Simulation summary

- BeO (beryllium monoxide) (space group F-43m, cubic), at T = 600 K: DFT-r2SCAN phonon frequency below which 50% of the heat is carried for a grain size of 100 nm 429 cm^-1, phonon frequency below which 90% of the heat is carried for a grain size of 100 nm 596 cm^-1
- BeSiAsP (space group I212121), Li on Be's site: DD-RSH-CAM (0/-1) CTL above the VBM 0.07 eV, (0/-1) CTL below the CBM 1.53 eV
- InTi2C MAX phase: linear response in r²SCAN electron-phonon coupling constant λ (r2SCAN) 0.13
- ScY2LaS6 (space group R3, rhombohedral): r²SCAN+rVV10 E_above_hull 95 meV atom⁻¹, atomization energy per atom 5.89 eV/atom, volumetric mass density 3.68 g/cm³